| Crystal | Symmetry | Functional | Result |
|---|---|---|---|
| K3Ti(O2)2F3 | No. 63 | r²SCAN | NLO coefficient d_powder 0.00 pm/V; largest second-harmonic generation d coefficient for all-parallel polarisations 0.00 pm/V |
| Ag2CdI4 | I-42m | r²SCAN | NLO coefficient d_powder 8.21 pm/V; largest second-harmonic generation d coefficient for all-parallel polarisations 11.2 pm/V; Miller coefficient 0.191 pm/V |
| BaCu2F8 | No. 5 | r²SCAN | NLO coefficient d_powder 8.71 pm/V; largest second-harmonic generation d coefficient for all-parallel polarisations 20.4 pm/V; Miller coefficient 0.555 pm/V |
| IOF3 | No. 19 | r²SCAN | NLO coefficient d_powder 0.29 pm/V; largest second-harmonic generation d coefficient for all-parallel polarisations 0.39 pm/V; Miller coefficient 0.038 pm/V |
| DyNiSb | F-43m | r²SCAN | NLO coefficient d_powder 172 pm/V; largest second-harmonic generation d coefficient for all-parallel polarisations 236 pm/V; index of refraction (n) 4.099; Miller coefficient 0.044 pm/V |
| Ag2InGaS4 | No. 82 | r²SCAN | NLO coefficient d_powder 16.3 pm/V; largest second-harmonic generation d coefficient for all-parallel polarisations 22.3 pm/V; Miller coefficient 0.104 pm/V |
| Ca2SiB2O7 | P-421m | r²SCAN | NLO coefficient d_powder 0.19 pm/V; largest second-harmonic generation d coefficient for all-parallel polarisations 0.26 pm/V; Miller coefficient 0.024 pm/V |
| SiO2 | No. 20 | r²SCAN | NLO coefficient d_powder 0.14 pm/V; largest second-harmonic generation d coefficient for all-parallel polarisations 0.20 pm/V; Miller coefficient 0.094 pm/V |
| C12H16AgBF4N4O2 | P-4 | r²SCAN | NLO coefficient d_powder 0.60 pm/V; largest second-harmonic generation d coefficient for all-parallel polarisations 0.83 pm/V; Miller coefficient 0.235 pm/V |
| GaAlAsP | R3m | r²SCAN | NLO coefficient d_powder 35.4 pm/V; largest second-harmonic generation d coefficient for all-parallel polarisations 51.7 pm/V; Miller coefficient 0.070 pm/V |
| β-SeO2 | Pmc21 | r²SCAN | NLO coefficient d_powder 5.79 pm/V; largest second-harmonic generation d coefficient for all-parallel polarisations 9.16 pm/V; Miller coefficient 0.218 pm/V |
| melilite-type Ba2MgGe2O7 | - | r²SCAN | NLO coefficient d_powder 0.04 pm/V; largest second-harmonic generation d coefficient for all-parallel polarisations 0.05 pm/V; Miller coefficient 0.005 pm/V |
| chalcopyrite GaAlP2 | - | r²SCAN | NLO coefficient d_powder 23.2 pm/V; largest second-harmonic generation d coefficient for all-parallel polarisations 31.7 pm/V; Miller coefficient 0.060 pm/V |
| Ag2GeTeO6 | No. 146 | r²SCAN | NLO coefficient d_powder 3.68 pm/V; largest second-harmonic generation d coefficient for all-parallel polarisations 7.32 pm/V; Miller coefficient 0.096 pm/V |
| GaPO3Se | No. 1 | r²SCAN | NLO coefficient d_powder 3.02 pm/V; largest second-harmonic generation d coefficient for all-parallel polarisations 6.05 pm/V; Miller coefficient 0.281 pm/V |